PBEsol+U, on the crystal relaxed again in that, with a U of 3.5 eV on Fe run on CuFeS2 (space group I-42d, tetragonal) (remark: the highest polar mode's) finished: TO phonon frequency at Γ = 352 cm-1